Simulation summary

With r²SCAN+rVV10, we obtain for BrIPdTe in P1̄ an electric field gradient (EFG) Vzz at tellurium nuclei of 51.9 ×10²¹ V/m², an EFG asymmetry (Te) of 0.35, an electric field gradient (EFG) Vzz at iodine nuclei of -24.7 ×10²¹ V/m², an EFG asymmetry (I) of 0.48, an I quadrupolar coupling magnitude of 411 MHz and a highest I NQR frequency of 118 MHz.

Calculations on trigonal barium disilicide in P3̄m1 (under biaxial strain of +1.5% in the (101̄0) plane) with SOGGA yield a lowest optical phonon frequency at Γ (imaginary shown as negative) of 141.5 1/cm.

Calculations on Au₂PbY₂ in P4₂/mnm with r2SCAN meta-GGA yield an absorptive part of the interband relative permittivity at 0.5 eV of 68, an absorptive part of the interband relative permittivity at 0.75 eV of 61, an absorptive part of the interband relative permittivity at 1 eV of 45, an absorptive part of the interband relative permittivity at 1.25 eV of 36, an absorptive part of the interband relative permittivity at 1.5 eV of 31 and an absorptive part of the interband relative permittivity at 2 eV of 23.

Calculations on Co5Ni2In11 in F222 with r2SCAN meta-GGA yield a theoretical bandgap of 0.00 eV.

With r2SCAN meta-GGA, we obtain for TaAs in I41md a 5d-projected local density of states at the Fermi level per eV per tantalum atom of 0.081, a 4s-projected local density of states at the Fermi level per eV per arsenic atom of 0.00 and a 4p-projected local density of states at the Fermi level per eV per arsenic atom of 0.007.

Calculations on a N-on-O substitution in barium metatantalate in P3̄1m (under the most favorable growth conditions for the defect) with r²SCAN with HSE06 band edges (remark: further charges may be stable) yield a formation energy (charge +1, Fermi level at VBM) of 0.92 eV, a formation energy (charge 0, Fermi level at VBM) of 2.70 eV and a formation energy (charge -1, Fermi level at VBM) of 4.47 eV.

Calculations on HgMgS₃Zn in Imm2 with DFT-LDA yield an E_f of -0.91 eV atom⁻¹.

With r2SCAN meta-GGA, we obtain for Mg2Al3MoS8 in R-3m an AFM–PM transition temperature TN of 39 K, a mean-field transition temperature TMF of 65 K, a paramagnetic Curie temperature θp of -105 K, a spin-wave bandwidth of 15 meV, a speed of the fastest magnons of 13 km/s and a lowest spin-wave speed c_min of 3.5 km/s.

With r2SCAN meta-GGA, we obtain for C₇H₁₃N₃O₅ in P2₁ an Eg (r2SCAN, no SOC) of 4.32 eV.

With r²SCAN+U, we obtain for Mg₂MnO₄ in Cmmm an AFM–PM transition temperature TN of 29 K, a mean-field transition temperature TMF of 91 K, a paramagnetic Curie temperature θp of 74 K, a spin-wave bandwidth of 35 meV, a speed of the fastest magnons of 1.5 km/s and a lowest spin-wave speed c_min of 0.58 km/s.

Calculations on Ge₂Li₃Na in Pnma with r2SCAN meta-GGA yield a G of 25.0 GPa, a modulus of elasticity of 59.1 GPa, a Poisson's ratio (μ) of 0.18, a mass density of 2.89 g cm⁻³, an inverse volume compressibility of 31.0 GPa and a universal anisotropic index of 0.72.

With phonons at Γ and the response to a field (r²SCAN+rVV10), we obtain for As₂BaCe in Fd3̄m (temperature: 600, bands: hse06, carriers: holes, doping: 19) a relative permittivity εr (static, AMSET input) of 29.6 and an effective energy of the polar optical phonons of 24 meV.

With r2SCAN meta-GGA, we obtain for Cu₂S₂SeSi in Imm2 a stiffness coefficient c44 of 50.4 GPa, a stiffness coefficient c55 of 45.6 GPa and a stiffness coefficient c66 of 22.7 GPa.

With r2SCAN meta-GGA, we obtain for SrRu4Sb12 in Im-3 a real part of the dielectric constant at a wavelength of 633 nm of 27 and an imaginary part of the dielectric constant at a wavelength of 633 nm of 15.

With r²SCAN+rVV10 shifted to the HSE06 gap, we obtain for HgThCl6 in R-3 an ordinary refractive index at 589 nm of 1.97 and a nc(589 nm) of 1.98.

With derived from AMSET without the carriers' screening of phonons (r²SCAN's bands fitted to HSE06's, with spin-orbit coupling), and from the phonons' Boltzmann equation (r²SCAN+rVV10), we obtain for h-gallium telluride a ZT_max (n-type, T = 600 K, κph scaled from 300 K) of 0.261.

Calculations on GaSiSr₂ in Amm2 with r2SCAN meta-GGA yield a ρλ figure of merit along the worst transport axis of 173 ×10⁻¹⁶ Ω m².

Calculations on Al₆Co₃Ni₂Rh in I4/mmm with HSE06 hybrid DFT (remark: doubtful) yield an average volume per atom of 12.2 Å³/atom.

Calculations on Co₂NbTi₈V in I4/mmm with DFT (PBEsol) yield an average volume per atom of 14.9 Å³/atom.

Calculations on Ti3Se in I-4 with r2SCAN meta-GGA yield a real part of the dielectric constant at a wavelength of 633 nm of -0.59 and an imaginary part of the dielectric constant at a wavelength of 633 nm of 24.

Calculations on CdCsH₆Rh in P312 with r²SCAN + spin-orbit coupling yield a spin-splitting energy ΔE (VB) of 100 meV and a magnitude of the conduction-band spin splitting of 23 meV.

With r2SCAN meta-GGA, we obtain for YRhO3 in Pnma a stiffness coefficient c11 of 376 GPa, a stiffness coefficient c12 of 152 GPa, a stiffness coefficient c13 of 199 GPa, a stiffness coefficient c22 of 309 GPa, a stiffness coefficient c23 of 122 GPa and a stiffness coefficient c33 of 267 GPa.

Calculations on MoS₄Zr in Cm with rVV10 yield a lowest optical phonon frequency at Γ (imaginary shown as negative) of 102.1 1/cm.

With r²SCAN with HSE06 band edges, we obtain for the ytterbium/SiGe(110) metal-semiconductor junction an electron barrier height of 0.69 eV and a hole barrier height of 0.35 eV.